We ran r2SCAN+SOC on Na₂MgHg (P6₃/mmc) and found that its volume of the unit cell is 208.2 Å³, its number of formula units Z is 2 and its volume per atom is 26.03 Å³.